Calculated properties

compound  space group  theory  result
La₂PdSn₃  No. 25  r²SCAN  ΔE_hull 43 meV/atom; crystal binding energy relative to isolated atoms 4.46 eV atom⁻¹; N(E_F) 0.34 per eV per atom; γ_bare 4.80 mJ/(mol K²); density 7.33 g/cm3; formation energy E_f calculated with spin–orbit coupling (SOC) -0.839 eV atom⁻¹
Na₂CuMnI₆  No. 146  r2SCAN+U+rVV10  ΔE_hull 102 meV/atom; N(E_F) 0.54 per eV per atom; γ_bare 12.7 mJ/(mol K²); density 4.47 g/cm3; formation energy E_f calculated with spin–orbit coupling (SOC) -0.785 eV atom⁻¹